Calculated properties

Calculations on Ga₂La₄N (space group I4/mmm) with LDA yield a formation energy per atom of -0.73 eV/atom.
Calculations on chalcopyrite AgGaS₂ with LDA yield a min. optical phonon freq. at Γ (imag. as negative) of 36.11 cm⁻¹.
With HSE06, we obtain for NbZnPt2 (space group P4/mmm) a computed energy band gap of 0.00 eV.
With r2SCAN, we obtain for amorphous Fe₆₅Hf₁₉B₁₆ (remark: a learned potential made the glass; this method failed its lab check) a lattice component of the thermal conductivity at room temperature of 0.52 W/(m·K).
With r2SCAN, we obtain for PbRhIO6 (space group P312) an energy separation between the two highest valence bands of 0.15 eV.
With PBEsol, we obtain for a Re_Si center in A15 Mo₃Si (space group Pm3̄n) (1 in 8) a substitutional energy of 2.32 eV.
With r2SCAN, we obtain for AgGa₄Rh₅ (space group P4/mmm) an Im ε_inter at ħω = 0.5 eV of 43, an Im ε_inter at ħω = 0.75 eV of 28, an Im ε_inter at ħω = 1 eV of 27, an Im ε_inter at ħω = 1.25 eV of 27, an Im ε_inter at ħω = 1.5 eV of 22 and an Im ε_inter at ħω = 2 eV of 16.
Calculations on Cu₂GaInSe₂Te₂ (space group Fmm2) with HSE06 yield a cell volume per atom of 26.2 Å^3/atom.
Calculations on electron carriers in cubic LiSbZn with r2SCAN + spin-orbit coupling (remark: The undoped crystal's own electrons and holes change the coefficient by 10 μV/K or more up to 10¹⁸ per cm³ at 900 K, and the second set's often at heavier doping and lower temperature too. Those values hang on the gap, and on giving electrons and holes the same relaxation time. r2SCAN usually makes a gap too narrow. HSE06 gives these bands a gap of 1.17 eV) yield a Seebeck coefficient at 900 K and a carrier concentration of 1e+18 cm⁻³ of -686 μV K⁻¹, a Seebeck coefficient at 900 K and a carrier concentration of 1e+19 cm⁻³ of -536 μV K⁻¹, a Seebeck coefficient at 900 K and a carrier concentration of 1e+20 cm⁻³ of -341 μV K⁻¹ and a Seebeck coefficient at 900 K and a carrier concentration of 1e+21 cm⁻³ of -170 μV K⁻¹.
Calculations on CoMn₅ (space group C2/m) with r2SCAN yield an average QTAIM atomic volume of Mn of 13.5 Å^3 and an average QTAIM atomic volume of Co of 14.4 Å^3.
Calculations on PSb (space group C2/m) with rSCAN yield a computed energy band gap of 0.00 eV.
Calculations on HfO₇P₂ (space group P2₁/c) with r2SCAN yield a high-frequency relative permittivity of 2.68, a lowest zone-centre optical mode frequency of 58 cm⁻¹ and a highest zone-centre vibrational frequency including the LO shift of 1278 cm⁻¹.
Calculations on Sc2MgRh3 (space group P-3m1) with r2SCAN yield an optical absorption per unit volume of a small spherical particle in water between 400 and 700 nm of 23 μm²/μm³ and an optical absorption per unit volume of a small spherical particle in water between 700 and 1350 nm of 4.9 μm²/μm³.
With r2SCAN+U, we obtain for Ca5Cr3O12Cl (space group P63) a u_rms of Ca along c at 298 K of 0.091 angstrom, an rms thermal displacement of Ca atoms normal to the c axis at 298 K of 0.109 angstrom, a u_rms of Cr along c at 298 K of 0.096 angstrom, an rms thermal displacement of Cr atoms normal to the c axis at 298 K of 0.083 angstrom, a u_rms of Cl along c at 298 K of 0.176 angstrom and an rms thermal displacement of Cl atoms normal to the c axis at 298 K of 0.116 angstrom.
With HSE06, we obtain for an Ir_Pt center in PtRhSi (space group F4̄3m) (1 in 8) an electronic density of states near the Fermi level (within about 0.4 eV) of 0.285 states/eV per atom.
Calculations on In₂Pd₃Sc (space group P3̄m1) with r2SCAN yield a density of electronic states at ε_F of 0.43 per eV per atom.